Calculated properties

HSE predicts that a titanium vacancy defect in Li2Ti6O13 (C2/m) (site 4i at 0.23 0 0.77) (remark: further charges may be stable) has a transition level (-4/-1) above E_v of 2.31 eV and a transition level (-4/-1) below E_c of 2.32 eV. HSE gives a zinc interstitial in monoclinic ZrO2 (P21/c) (remark: further charges may be stable) a transition level (0/+2) above E_v of 4.21 eV and a transition level (0/+2) below E_c of 1.05 eV. r2SCAN+rVV10 with HSE06 band edges gives a scandium vacancy defect in YScSe3 (C2/m) (site 2d at 0 0.5 0.5) (remark: further charges may be stable) a transition level (-2/+1) above E_v of 0.20 eV, a transition level (-2/+1) below E_c of 1.24 eV, a triple acceptor level (-3/-2) above E_v of 0.30 eV and a triple acceptor level (-3/-2) below E_c of 1.14 eV. HSE gives an aluminum-for-magnesium substitution in MgHg2CdTe4 (I-42m) a donor level (0/+1) above E_v of 1.11 eV and a donor level (0/+1) below E_c of 0.00 eV. r²SCAN predicts that Sb on Si's site next to a vacancy of Ge in zinc-blende SiGe (F-43m) (an ordered alloy) (remark: Sb_Si–v_Ge(+1) can rearrange into a lower defect; Sb_Si–v_Ge(0) can rearrange into a lower defect; Sb_Si–v_Ge can rearrange into a lower defect; at or just beyond a band edge in HSE06) has a donor level (0/+1) above E_v of -0.06 eV. r2SCAN with HSE06 band edges gives a boron antisite on the sulfur site in chalcopyrite CuBS2 a transition level (-3/-1) above E_v of 2.49 eV and a transition level (-3/-1) below E_c of 0.28 eV. r2SCAN+rVV10 with HSE06 band edges gives an antimony vacancy defect in ordered Ga0.875Al0.125Sb (F-43m) (site 16e at 0.37 0.37 0.37) (remark: further charges may be stable) a transition level (-2/+1) above E_v of 0.35 eV, a transition level (-2/+1) below E_c of 0.57 eV, a triple acceptor level (-3/-2) above E_v of 0.42 eV and a triple acceptor level (-3/-2) below E_c of 0.51 eV. r2SCAN with HSE06 band edges gives a promethium-for-cadmium substitution in Ag2CdGeS4 (Pmn21) (remark: further charges may be stable; 4f levels left out) a donor level (0/+1) above E_v of 1.73 eV and a donor level (0/+1) below E_c of 0.03 eV.